Computed values

Crystal & Symmetry & Method & Result \\
\hline
Pr4Sc3Rh5O18 & P2_1, #4 & r2SCAN & ΔE_f -2.6 eV/atom \\
MgCd3S2Se2 & P3m1 & r2SCAN & hole effective mass (harmonic mean over directions) 0.396 m_0; Hill shear modulus 16.55 GPa; modulus of elasticity (Hill average) 45.11 GPa; elastic stiffness c11 77.85 GPa; elastic stiffness c12 46.02 GPa \\
Hf3In & Pm-3n, #223 & r2SCAN & volumetric mass density 12.47 g/cm^3; cohesive energy (E_coh) 5.52 eV/atom; DOS at the Fermi level 0.728 per eV per atom \\
Sr2(CO3)(SeO3) & Pm & r2SCAN & ΔE_f -2.2 eV/atom \\